DFT results

Task: estimate the r²SCAN+rVV10 result for CsUZrTe₅ (space group Pmma).
Answer: largest spin moment within a sphere 2.32 μB

Q: What does LDA give for Pd4CdO8 (space group R-3m) (remark: doubtful: it includes the strain energy of another functional's geometry)?
A: The formation energy is -0.73 eV per atom.

Q: What does r2SCAN give for Pd₂CuAu₂ (space group C2/m)?
A: The shear modulus is 37.0 GPa, the Young's modulus is 103 GPa, the Poisson ratio is 0.40, the density is 14.5 g/cm³, the hydrostatic bulk modulus is 167 GPa and the universal anisotropy index is 3.4.

Q: What does AM05 give for LaCuZn2Si (space group Imm2)?
A: The density of states within about 0.4 eV of the Fermi level is 0.397 states/eV per atom.

Q: What does HSE06 give for potassium tetraiodoaurate(III) (space group P2₁/c)?
A: The calculated least direct gap is 0.94 eV, the calculated band gap with spin-orbit coupling is 0.81 eV and the calculated least direct gap with spin-orbit coupling is 0.81 eV.

Q: What does r²SCAN+rVV10 with HSE06 band edges give for interstitial H in AgP15 (space group P-1) (in the growth that favours it most)?
A: The formation energy with Fermi level in mid gap is 0.85 eV.

Q: What does r2SCAN give for RhPd2Pt2 (space group C2/m)?
A: The plasma frequency is 5.86 eV, the rms Fermi velocity is 4.03 ×10⁵ m/s, the resistivity times mean free path is 6.83 ×10⁻¹⁶ Ω m², the lowest plasma frequency is 5.30 eV, the highest plasma frequency is 6.23 eV and the resistivity times mean free path along best axis is 6.27 ×10⁻¹⁶ Ω m².

Task: estimate the HSE06 result for Sr2Zr3O8 (space group C2/m).
Answer: calculated band gap 5.51 eV

Task: estimate the r²SCAN+SOC result for ordered CdTe₀.₇₅Se₀.₂₅ (space group Pmm2).
Answer: r2SCAN gap with the coupling 0.82 eV

Task: estimate the r²SCAN shifted to the HSE06 gap result for LaCdSbO (space group P4/nmm).
Answer: calculated onset above band gap 0.85 eV, onset of direct absorption at 10 per μm 2.38 eV, direct absorption at 589 nm 0.11 per μm and efficiency of an ideal solar cell 0.5 μm thick by direct absorption 11.3 %

Q: What does r²SCAN+rVV10 give for K₅AuP₂ (space group P6₃/mmc)?
A: The electron density of states mass is 0.34 m_e, the effective density of conduction states at 300 K is 4.9e+18 per cm³, the distance to the next conduction band is 0.65 eV, the hole mass is 3.5 m_e, the hole density of states mass is 10 m_e and the effective density of valence states at 300 K is 8.3e+20 per cm³.

Task: estimate the r²SCAN+rVV10 result for C₁₅H₁₄N₂O (space group P-1).
Answer: electron density of states mass 3.5 m_e, effective density of conduction states at 300 K 1.6e+20 per cm³, distance to the next conduction band 0.12 eV, hole mass 10 m_e, hole density of states mass 9.0 m_e and effective density of valence states at 300 K 6.8e+20 per cm³

Q: What does r2SCAN give for a random alloy of SrPtCuSb2 (space group P4/nmm) (remark: The cell didn't keep the structure that is given, since the atoms of one kind of site moved 0.24 Å together, so its values are those of a distorted form)?
A: The mixing energy is 7.2 meV/atom, the interaction parameter is 0.072 eV per shared site, the density is 8.55 g/cm³ and the volume above Vegard's law is 0.0 %.

Task: estimate the r²SCAN+rVV10 with HSE06 band edges result for a mercury vacancy (VHg) in ordered Hg₀.₅Zn₀.₅Te (space group P-4m2) (in the growth regime where the defect forms most readily) (remark: further charges may be stable).
Answer: formation energy with Fermi level at valence band top (charge +3) 2.30 eV, formation energy with Fermi level at valence band top (charge +2) 1.76 eV, formation energy with Fermi level at valence band top (charge 0) 1.35 eV and formation energy with Fermi level at valence band top (charge -2) 1.64 eV

Task: estimate the r²SCAN+rVV10 result for FeIn2Se4 (space group I-42m).
Answer: rms displacement along one axis at 0 K (Fe) 0.050 Å, rms displacement along one axis at 0 K (In) 0.042 Å and rms displacement along one axis at 0 K (Se) 0.046 Å

Task: estimate the r²SCAN+U result for CoFeSbO₆ (space group P-31c).
Answer: shear modulus 99.1 GPa, Young's modulus 255 GPa, Poisson ratio 0.28, density 5.99 g/cm³, hydrostatic bulk modulus 191 GPa and universal anisotropy index 0.17

Q: What does r²SCAN+rVV10 give for a LaB₆(111)/PbSe(100) junction?
A: The shortest distance across is 2.72 Å.

Q: What does PET-OMAD-S (machine-learned potential) give for Sc₄BiTeSeS (space group P2/m)?
A: The formation energy is -1.40 eV per atom.

Task: estimate the vdW-DF3-opt2 result for Cs₂HgGeCl₆ (space group Fm-3m).
Answer: volume 29.3 Å³ per atom

Task: estimate the r2SCAN result for Mg₂WIr₅B₂ (space group P4/mbm).
Answer: calculated band gap with spin-orbit coupling 0.00 eV

Task: estimate the r2SCAN result for amorphous HfO₂ with a largely disordered Mg₃Re overlayer, with 4.5 O/nm² at the interface (remark: a learned potential made the glass).
Answer: work function of the parted electrode 3.866 eV

Task: estimate the HSE06 result for NdMgNi₄H₇ (space group F-43m) (remark: 4f moments left out).
Answer: sizes of the largest moments within atomic spheres (Ni) 0.66 μB

Task: estimate the PBEsol result for a nitrogen interstitial defect (Nᵢ) in Nb₁₄S₅ (space group Pnma).
Answer: binding energy of one added N atom 2.42 eV, volume that one added N atom takes up 4.8 Å³ and change of the cell's net moment with one N atom added 0.00 μB

Task: estimate the r2SCAN result for LiAlAs₂O₇ (space group C2).
Answer: mean Bader basin volume (Li) 3.3 Å³, mean Bader basin volume (Al) 3.2 Å³, mean Bader basin volume (As) 7.1 Å³ and mean Bader basin volume (O) 14.0 Å³

Task: estimate the r²SCAN+rVV10 result for NOCl (space group P21/c).
Answer: hole mass (at 17° from the normal to the ab plane) 1.8 m_e, hole mass (along b) 5.2 m_e and hole mass (at 17° from a) 6.3 m_e

Q: What does r²SCAN+rVV10 give for a Pd₅B₂(100)/Ru(10-11) junction?
A: The work of separation is 4.22 J/m², the shortest distance across is 2.04 Å and the contact potential is -0.205 eV.

Q: What does r2SCAN give for Mg2AgZn16 (space group R3m)?
A: The resistivity times mean free path along worst axis is 14.5 ×10⁻¹⁶ Ω m².

Task: estimate the r²SCAN+rVV10 result for CsRb₅H₆ (space group C2/m).
Answer: energy above hull 5 meV/atom, cohesive energy 1.86 eV/atom and density 2.89 g/cm³

Task: estimate the r²SCAN+U result for Mg2FeGaMo2O8 (space group Imm2).
Answer: shear modulus 75 GPa and Young's modulus 197 GPa

Q: What does r²SCAN+rVV10 give for Na₂(HPO₃F)₂·5H₂O (space group C2/c)?
A: The field gradient Vzz (F) is 16.8 ×10²¹ V/m² and the field gradient's asymmetry (F) is 0.02.

Q: What does rev-vdW-DF2 give for IrTe₆Br₃ (space group R-3c) (+1.5% strain along the [0001] axis, no transverse cell relaxation)?
A: The electron effective mass is 0.31 electron masses.

Task: estimate the HSE06+SOC result for conduction electrons in caesium hexafluoroplatinate(IV) (space group P-3m1) (remark: The electrons are so heavy that they may hop rather than move in bands, which the calculation assumes).
Answer: Seebeck coefficient at 300 K (doping 1e+18 per cm³) -742 μV/K, Seebeck coefficient at 300 K (doping 1e+19 per cm³) -544 μV/K, Seebeck coefficient at 300 K (doping 1e+20 per cm³) -346 μV/K and Seebeck coefficient at 300 K (doping 1e+21 per cm³) -154 μV/K